At the PBE level, HfSnS4 (Cmmm) shows a cell volume of 280.6 Å³ and a number of atoms in the cell of 12.
At the PBE+D3(BJ) level, In8Se5S3 (Pm) shows a conventional cell volume of 454.5 Å³, a number of atoms in the cell of 16 and a volume per atom of 28.40 Å³.
At the HSE06 level, W3As4 (I4/mmm) shows a volume of the conventional unit cell (Z = 2) of 219.8 Å³.
At the r²SCAN+U+rVV10 level, Li2Fe2Br7 (Pc) shows a cell volume (22 atoms) of 632.5 Å³.
According to B3LYP, FeB-type LaSi (Pnma) has a volume of the conventional unit cell of 213.8 Å³ and a number of formula units Z of 4.
At the LDA level, PbCaZr2O6 (P4/mmm) shows a unit cell volume (10 atoms) of 136.2 Å³.
According to PBE, In8TeSeS6 (Cm) has a unit cell volume of 892.6 Å³ and a number of formula units Z of 2.
At the SevenNet-l3i5 (machine-learned potential) level, Ti4RhCo (P4/mmm) shows a unit cell volume of 90.54 Å³ and a number of formula units Z of 1.